Computed values

Task: estimate the r2SCAN result for Sr3Al2WO9 (space group P-3m1).
Answer: energy above hull (E_hull) 0.0 meV atom⁻¹, cohesive energy (E_coh) 6.22 eV atom⁻¹, ρ 6.28 g cm⁻³ and E_form (SOC) -3.138 eV atom⁻¹

Q: What does r2SCAN+rVV10 give for I-42d MgSiAs2(110) on P-4m2 Si3Ge(210) [diamond structure (310)]?
A: The work per unit area to separate the interface into two free surfaces is 1.78 J/m2, the shortest interfacial contact distance is 2.38 Å and the interface dipole Δ is -0.31 eV.

Task: estimate the r2SCAN result for TiCrC2 (space group P63/mmc).
Answer: C11 472 GPa, C12 104 GPa, C13 156 GPa, C33 573 GPa and C44 205 GPa

Task: estimate the r2SCAN result for Mg2Ag5Al (space group Pbam).
Answer: B_0 89 GPa

Task: estimate the r2SCAN+U+rVV10 result for Cs5RbZnCoO5 (space group Cm).
Answer: energy above hull (E_hull) 21 meV atom⁻¹ and ρ 4.93 g cm⁻³

Q: What does r2SCAN+rVV10 give for C20H28S4 (space group P-1)?
A: The energy above hull (E_hull) is 110 meV atom⁻¹, the cohesive energy (E_coh) is 4.52 eV atom⁻¹ and the ρ is 1.38 g cm⁻³.

Task: estimate the r2SCAN result for PaTcPO (space group P4/nmm).
Answer: saturation magnetic polarisation J_s 0.15 T and spin polarization of the density of states at the Fermi level -48 %

Q: What does r2SCAN give for NiRh2Zn3 (space group P-3m1)?
A: The imaginary part of the dielectric constant due to interband transitions at 0.5 eV is 29, the imaginary part of the dielectric constant due to interband transitions at 0.75 eV is 21, the imaginary part of the dielectric constant due to interband transitions at 1 eV is 19, the imaginary part of the dielectric constant due to interband transitions at 1.25 eV is 19, the imaginary part of the dielectric constant due to interband transitions at 1.5 eV is 20 and the imaginary part of the dielectric constant due to interband transitions at 2 eV is 20.

Q: What does r2SCAN shifted to the HSE06 gap give for SrCu2SiS4 (space group I-42m)?
A: The n_∞ is 2.43, the high-frequency dielectric constant ε_∞ is 5.93, the refractive index at 589 nm is 2.57, the optical anisotropy Δn in the long-wavelength limit is 0.166, the Δn(589 nm) is 0.204 and the threshold energy for direct absorption of 1 per micrometer is 3.23 eV.

Q: What does GFN1-xTB (tight binding) give for GeBi2Te4 (space group R-3m) (ordered R-3m structure with 20% unlike-atom pairs)?
A: The total energy minus that of the R-3m configuration in which 40% of pairs are unlike is -13.14 meV atom⁻¹.

Q: What does r2SCAN give for BaAu12Ga6 (space group R-3m)?
A: The spectral width of the indefinite-permittivity range is 0.00 eV and the mean imaginary part of the interband dielectric function from 800 to 2500 nm is 60.

Task: estimate the r2SCAN result for CaRh3GaGe (space group P-6m2).
Answer: Bader partial charge averaged over Ca sites 1.45 e, Bader partial charge averaged over Rh sites -0.68 e, Bader partial charge averaged over Ga sites 0.36 e and Bader partial charge averaged over Ge sites 0.23 e

Task: estimate the r2SCAN result for Ba2CdReO6 (space group Fm-3m).
Answer: ρ 7.66 g cm⁻³

Q: What does r2SCAN give for MnSbSe (space group P21/c)?
A: The resistivity × MFP, worst axis is 59.2 ×10⁻¹⁶ Ω m² and the charge-current spin polarization P_j is 100 %.

Q: What does r2SCAN give for FeIrCuZn (space group I-4m2)?
A: The Fermi-level density of states g(E_F) in the presence of SOC is 0.45 per eV per atom and the cohesive energy with SOC is 4.18 eV atom⁻¹.

Task: estimate the HSE06 result for K2Zn2MnS4 (space group C2/m).
Answer: theoretical energy gap 2.67 eV

Q: What does r2SCAN+rVV10 give for La4As3Se (space group Pmmm)?
A: The DOS at E_F is 0.27 per eV per atom.

Task: estimate the HSE06 result for InWO2 (space group C2/m).
Answer: theoretical energy gap 0.00 eV

Q: What does r2SCAN give for a substitutionally disordered alloy of Co2Mn0.75Nb0.25Ga (space group Fm-3m)?
A: The mean absolute spin magnetic moment within Co atomic spheres is 0.87 μ_B, the mean absolute spin magnetic moment within Mn atomic spheres is 3.12 μ_B, the mean absolute spin magnetic moment within Nb atomic spheres is 0.24 μ_B and the mean absolute spin magnetic moment within Ga atomic spheres is 0.06 μ_B.

Task: estimate the r2SCAN+rVV10 result for I4/mmm Sr2ZnN2(001) with a P42/n Zr3Si(100) overlayer.
Answer: shortest interfacial contact distance 2.05 Å and interface dipole Δ 2.59 eV

Task: estimate the PET-MAD-S 1.6 (machine-learned potential) result for Pt2AgAu (space group P2/m) ((001) plane strained biaxially by -1%) (remark: without LO-TO splitting).
Answer: maximum zone-center phonon frequency (no LO-TO splitting) 209 cm^-1

Q: What does r2SCAN give for CmO2 (space group Fm-3m)?
A: The largest single-site spin moment (m_max) is 5.925 μ_B.

Q: What does r2SCAN+rVV10 give for K3AlS3 (space group C2/m)?
A: The V/N is 27.9 A^3/atom.

Task: estimate the r2SCAN+rVV10 result for Li2Tl2Se3S (space group C2).
Answer: Bader partial charge averaged over Li sites 0.88 e, Bader partial charge averaged over Tl sites 0.81 e, Bader partial charge averaged over Se sites -0.80 e and Bader partial charge averaged over S sites -0.96 e